Computed values

| formula | symmetry | theory | remark | result |
|---|---|---|---|---|
| AcAuTeO6 | P312 | DFT (PBEsol) | - | volume of the unit cell 135.5 Å³; number of formula units Z 1; volume per atom 15.06 Å³ |
| Mg$_{2}$CdSe$_{2}$S | No. 36 | HSE06 hybrid DFT | - | volume of the unit cell (Z = 4) 623.5 Å³ |
| Ca$_{2}$InS$_{4}$ | No. 2 | r2SCAN meta-GGA | - | volume of the unit cell (28 atoms) 661.9 Å³ |
| KTe | No. 194 | DFT (PBE) | - | volume of the unit cell 345.1 Å³; number of atoms in the cell 8 |
| Al$_{7}$P$_{2}$As$_{3}$Sb$_{2}$ | No. 160 | r2SCAN meta-GGA | - | volume of the unit cell (hexagonal axes) 1006 Å³; number of atoms in the cell 42; volume per atom 23.94 Å³ |
| Mn3PtS6 | C2/m | r2SCAN meta-GGA | - | volume of the unit cell 375.0 Å³; number of formula units Z 2; volume per atom 18.75 Å³ |
| CoF$_{2}$ | No. 136 | MACE-MPA-0 (machine-learned potential) | - | volume of the unit cell 74.66 Å³; number of formula units Z 2; volume per atom 12.44 Å³ |
| Na2NiF5 | C2/m | PBE+U | - | volume of the unit cell (32 atoms) 411.2 Å³; volume per atom 12.85 Å³ |
| SrGeO3 | P-1 | r2SCAN meta-GGA | - | volume of the unit cell (30 atoms) 453.6 Å³ |
| TiNF | No. 123 | r2SCAN+rVV10 | - | volume of the unit cell 32.04 Å³; number of atoms in the cell 3 |
| CoMoF$_{6}$ | No. 148 | PET-OMat-S (machine-learned potential) | not the ground state | volume of the unit cell (hexagonal axes, 24 atoms) 347.4 Å³ |
| MgZnTe$_{2}$ | No. 6 | DFT (PBEsol) | - | volume of the unit cell 490.0 Å³; number of formula units Z 4 |
| NaCdBi | No. 62 | r2SCAN meta-GGA | - | volume of the unit cell (Z = 4) 345.6 Å³; volume per atom 28.80 Å³ |
| CaS$_{3}$ | No. 41 | r2SCAN meta-GGA | - | volume of the unit cell 358.4 Å³; number of formula units Z 4 |
| TlSr$_{16}$Sc$_{15}$O$_{40}$ | No. 8 | r2SCAN meta-GGA | - | volume of the unit cell (144 atoms) 2100 Å³ |
| HfZrS$_{2}$Te$_{2}$ | No. 156 | DFT-LDA | - | volume of the unit cell 149.9 Å³; number of atoms in the cell 6 |
| Li2Ge2O5 | Ccc2 | rigid-ion Morse (force field) | - | volume of the unit cell (36 atoms) 476.0 Å³; volume per atom 13.22 Å³ |
| ThCo3Si2 | P6/mmm | r2SCAN meta-GGA | - | volume of the unit cell 84.66 Å³; number of atoms in the cell 6 |
| TiTaPt2Al4 | Pmm2 | PET-OMat-S (machine-learned potential) | - | volume of the unit cell (8 atoms) 125.6 Å³ |
| CrAlF$_{6}$ | No. 225 | r2SCAN meta-GGA | - | volume of the unit cell (Z = 4) 405.3 Å³ |
| Pb$_{3}$GeO | No. 221 | LAK | - | volume of the unit cell 133.1 Å³; number of atoms in the cell 5 |
| PdCu$_{4}$ | No. 84 | r2SCAN meta-GGA | - | volume of the unit cell (Z = 4) 244.4 Å³ |
| BaTa$_{2}$O$_{6}$ | No. 162 | r2SCANh | - | volume of the unit cell 140.3 Å³; number of formula units Z 1 |
| Fe8Co7Cu | Pm-3m | r2SCAN meta-GGA | - | volume of the unit cell 183.7 Å³; number of formula units Z 1; volume per atom 11.48 Å³ |